{"compound": "Ba1 Ga1", "space_group": "R3̄m", "method": "r2SCAN+rVV10", "principal component of the electric field gradient at the barium site [×10²¹ V/m²]": -5.82, "EFG asymmetry (Ba)": 0.00, "Ba quadrupolar coupling magnitude [MHz]": 33.2, "highest Ba NQR frequency [MHz]": 16.6, "principal component of the electric field gradient at the gallium site [×10²¹ V/m²]": 0.72, "EFG asymmetry (Ga)": 0.00}
{"compound": "Ba3 O1 Sb2", "space_group": "Pbam", "method": "r2SCAN+rVV10", "remark": "without LO-TO splitting", "highest Γ-point phonon frequency [cm-1]": 311}
{"compound": "K2PdSe2", "space_group": "Immm", "method": "r2SCAN+rVV10", "pressure coefficient of the band gap dE_g/dP [meV/GPa]": 18.2, "calculated slope of Eg versus the natural logarithm of volume [eV]": -0.60, "calculated logarithmic volume derivative of the minimum direct bandgap [eV]": -1.08, "bulk modulus under hydrostatic loading [GPa]": 33.1}
{"compound": "Mn1 Ru2", "space_group": "P3̄m1", "method": "DFT-PBEsol", "remark": "not the ground state; doubtful", "near-Fermi-level density of states (DOS, window half-width ≈ 0.2 eV) [states/eV per atom]": 1.381, "magnetocrystalline anisotropy energy (MAE, easy axis positive) [meV atom⁻¹]": 0.061}
{"compound": "C₁₅H₁₃N₃O₄", "space_group": "P2₁", "method": "r2SCAN+rVV10", "formation energy [eV atom⁻¹]": -0.1}
{"compound": "CaPtAl", "space_group": "Pnma", "system": "neutral Ca vacancy, Ca-rich", "method": "DFT-r2SCAN", "formation energy before relaxation [eV]": 2.88, "change in total magnetic moment [Bohr magnetons]": 0.0}
{"compound": "Bi1 Ca1 Hf1", "space_group": "P4/nmm", "method": "r2SCAN+rVV10", "λ at the reflectance dip [nm]": 530, "R_min at the reflectivity dip [%]": 32}
{"compound": "P3 Pd1 Si2", "space_group": "Imm2", "method": "DFT-r2SCAN", "interband imaginary permittivity ε″ at 0.5 eV": 0.16, "interband imaginary permittivity ε″ at 0.75 eV": 1.3, "interband imaginary permittivity ε″ at 1 eV": 4.2, "interband imaginary permittivity ε″ at 1.25 eV": 12, "interband imaginary permittivity ε″ at 1.5 eV": 12, "interband imaginary permittivity ε″ at 2 eV": 5.7}
{"compound": "Cd4ZnSTe4", "space_group": "R3m", "system": "-0.5% biaxial strain in the (11-20) plane", "method": "Stillinger-Weber (force field)", "volume per atom [Å3/atom]": 31}
{"compound": "Cs1 Cu2 Gd1 P2", "space_group": "P3̄m1", "method": "DFT-HSE06", "calculated bandgap [eV]": 0.0}
{"compound": "gallium(III) nitride", "system": "complex formed by an arsenic atom occupying a nitrogen lattice site and a calcium atom occupying a gallium lattice site", "method": "DFT-r2SCAN", "remark": "As_N–Ca_Ga can rearrange into a lower defect", "lowest obtained energy ΔE_min at 3.23 Å defect spacing and charge -1, measured from the closest-pair configuration [eV]": -1.14, "lowest obtained energy ΔE_min at 3.73 Å defect spacing and charge -1, measured from the closest-pair configuration [eV]": -0.65, "lowest obtained energy ΔE_min at 3.74 Å defect spacing and charge -1, measured from the closest-pair configuration [eV]": -0.55, "lowest obtained energy ΔE_min at 4.54 Å defect spacing and charge -1, measured from the closest-pair configuration [eV]": -0.31}
{"compound": "Br1 H1 N2 Sr4", "space_group": "R3̄m", "method": "PET-OMAD-S+D3(BJ) (machine-learned potential)", "VRH shear modulus G [GPa]": 31.68, "aggregate Young's modulus Y (VRH) [GPa]": 77.19, "elastic stiffness coefficient c11 [GPa]": 104.5, "elastic stiffness coefficient c12 [GPa]": 24.81, "elastic stiffness coefficient c13 [GPa]": 24.78, "elastic stiffness coefficient c33 [GPa]": 63.83}